crystal	symmetry	theory	result
FeNi2Rh5	I4/mmm	r2SCAN + spin-orbit coupling	orbital magnetic moment of nickel with spins along c 0.062 μ_B; orbital moment per Ni atom (M ∥ a) 0.054 μ_B
cubic NbCo2Zn	Fm-3m	r2SCAN + spin-orbit coupling	orbital magnetic moment of cobalt with spins along c 0.049 μ_B; orbital moment per Co atom (M ∥ a) 0.049 μ_B
orthorhombic CoNi14Cu	Amm2	r2SCAN + spin-orbit coupling	Co orbital moment for magnetization along the b axis 0.070 μ_B; Cu orbital moment for magnetization along the b axis 0.002 μ_B; orbital magnetic moment of cobalt with spins along c 0.075 μ_B; orbital magnetic moment of copper with spins along c 0.003 μ_B
tetragonal Sc4FeCo	P4/mmm	r2SCAN + spin-orbit coupling	orbital magnetic moment of cobalt with spins along c 0.043 μ_B; orbital moment per Co atom (M ∥ a) 0.044 μ_B
trigonal TlZnCrF6	P312	r2SCAN + spin-orbit coupling	orbital magnetic moment of chromium with spins along c -0.027 μ_B; orbital magnetic moment of chromium with spins along [1 −1 0] -0.027 μ_B
hexagonal Sc2Co3Ir	P63/mmc	r2SCAN + spin-orbit coupling	orbital magnetic moment of cobalt with spins along c 0.074 μ_B; orbital moment per Sc atom (M ∥ a) -0.005 μ_B; orbital moment per Co atom (M ∥ a) 0.061 μ_B
orthorhombic Zr3Co2Ru	Cmmm	r2SCAN + spin-orbit coupling	orbital magnetic moment of cobalt with spins along c 0.051 μ_B
trigonal CrWMoO6	P-31c	r2SCAN + spin-orbit coupling	orbital magnetic moment of chromium with spins along c -0.017 μ_B; orbital magnetic moment of tungsten with spins along c -0.035 μ_B; orbital magnetic moment of molybdenum with spins along c -0.076 μ_B; orbital magnetic moment of chromium with spins along [1 −1 0] -0.025 μ_B; orbital magnetic moment of molybdenum with spins along [1 −1 0] -0.073 μ_B
Cu2Cr3TiS8	R-3m	r2SCAN + spin-orbit coupling	orbital magnetic moment of copper with spins along c 0.009 μ_B; orbital moment per Cu atom (M ∥ a) 0.012 μ_B
monoclinic Li4RuIrO6	C2	r2SCAN + spin-orbit coupling	orbital moment μL of Ru for spins parallel to [1 0 0.03] 0.084 μ_B; orbital moment μL of Ir for spins parallel to [1 0 0.03] 0.075 μ_B; Ru orbital moment for magnetization along the b axis 0.084 μ_B; Ir orbital moment for magnetization along the b axis 0.078 μ_B
tetragonal V2ZnAl	P4/mmm	r2SCAN + spin-orbit coupling	orbital magnetic moment of vanadium with spins along c -0.019 μ_B; orbital moment per V atom (M ∥ a) -0.017 μ_B
Mn2Pt6B	Fm-3m	r2SCAN + spin-orbit coupling	orbital moment per Mn atom (M ∥ a) 0.011 μ_B; orbital moment per Pt atom (M ∥ a) 0.011 μ_B